Within r2SCAN with HSE06 band edges, the O$_\text{i}$ defect in orthorhombic Cd4 O1 S3 [Pmn2$_{1}$, no. 31] (under the most favorable growth conditions for the defect) is found to have a formation energy with Fermi level in mid gap of 1.87 eV.
The V$_\text{Ge}$ defect in orthorhombic GeS (under the most favorable growth conditions for the defect) was studied in r2SCAN+rVV10 with HSE06 band edges, where its formation energy with Fermi level in mid gap equals 0.48 eV.
The Zn$_\text{i}$ defect in diamond (C) (under the most favorable growth conditions for the defect) was studied in r2SCAN with HSE06 band edges, where its formation energy with Fermi level in mid gap equals 20.32 eV.
The Al$_\text{Zn}$ defect in orthorhombic La2 Mg1 Te5 Zn1 [Cmc2$_{1}$, no. 36] (under the most favorable growth conditions for the defect) was studied in r2SCAN+rVV10 with HSE06 band edges (remark: further charges may be stable), where its formation energy with Fermi level in mid gap equals -0.16 eV.